[r²SCAN] ordered Hf₁.₅Zr₀.₅CSe (P3m1): energy of formation = -1.33 eV/atom
[PBEsol+SOC] cobalt aluminide (CoAl) (P2₁3): density of states within about 0.4 eV of the Fermi level = 0.951 states/eV per atom